[r2SCAN] Li2Cd2TeO6 (C2/m): valence-band separation Ev1 − Ev2 = 0.24 eV